Simulation summary

r2SCAN+rVV10 predicts that Ba₄IrPt [C2/c] has a theoretical band gap with spin-orbit coupling of 0.00 eV.
r2SCAN+U predicts that CrNb₃O₂₄P₆ [R3] has a mean Bader basin volume (Cr) of 7.5 Å³, a mean Bader basin volume (Nb) of 8.8 Å³, a mean Bader basin volume (P) of 2.8 Å³ and a mean Bader basin volume (O) of 16.3 Å³.
HSE gives B2S [I41/amd] a theoretical band gap of 1.6 eV.
HSE gives Mg2Cd3Te5 [R3m] (-3% biaxial strain in the (10-10) plane) a volume of 34 Å³/atom.
HSE gives ordered GaSb₀.₇₅As₀.₂₅ [P4̄3m] a theoretical least direct gap of 0.71 eV, a theoretical band gap with spin-orbit coupling of 0.25 eV and a theoretical least direct gap with spin-orbit coupling of 0.49 eV. In the lab, GaSb0.75As0.25 (alloy, F-43m) shows a band gap of 0.68 eV (polycrystal, 300 K, optical).
r²SCAN gives an isolated Si solute atom in C₃NTi₄ [Pm3̄m] (remark: it replaces Ti) a heat of solution at saturation of 2.88 eV and a change of volume of -3.1 Å³ per solute atom.
r2SCAN+rVV10 predicts that C8H12F6N3P [P-1] has an electron density of states mass of 7.2 m_e, an effective density of conduction states at 300 K of 4.9e+20 per cm³, a distance to the next conduction band of 0.06 eV, a hole density of states mass of 21 m_e, an effective density of valence states at 300 K of 2.4e+21 per cm³ and a distance to the next valence band of 0.22 eV.
r²SCAN predicts that ordered Hf₀.₅Ti₁.₅As(110) surface [I4mm] has a surface energy of 1.8 J/m2.
r²SCAN predicts that Ti on Ge(001) has an interface energy of -1.01 J/m².
r²SCAN predicts that BaMnN₂ [Cmce] has a log moment slope with log volume of 0.69 and a hydrostatic bulk modulus of 85.3 GPa.
HSE predicts that Cl₅I₂Np [P1̄] has a theoretical least direct gap of 0.86 eV.
r²SCAN predicts that RhYZn [Pnma] has an elastic constant (C11) of 154 GPa, an elastic constant (C12) of 89.6 GPa, an elastic constant (C13) of 73.3 GPa, an elastic constant (C22) of 134 GPa, an elastic constant (C23) of 107 GPa and an elastic constant (C33) of 161 GPa.
PET-OMat-S (machine-learned potential) gives Co₂PdPtSi₂ [P4mm] ([110] axis strained uniaxially by +2.25%) a lowest optical phonon at the zone centre (negative if imaginary) of 80.70 cm⁻¹.
HSE gives AgCl₈K₃Mn₂ [P3̄m1] a sizes of the largest moments within atomic spheres (Mn) of 4.27 μB.
PBEsol+DMFT at 600 K with a fixed double counting gives Co2Si [Pnma] (double counting: fixed, bands: pbesol, kelvin: 600) a magnetic ions' share of the states at the poorer edge of the gap by DMFT, taken as 0 if there is no gap or a wide band sets it of 0.00 %.
r²SCAN gives Ca₃Cu₆Ga₅ [Immm] a states at the Fermi level per eV per atom of its element (Ca 3d) of 0.32, a states at the Fermi level per eV per atom of its element (Cu 3d) of 0.11, a states at the Fermi level per eV per atom of its element (Ga 4s) of 0.053 and a states at the Fermi level per eV per atom of its element (Ga 4p) of 0.52.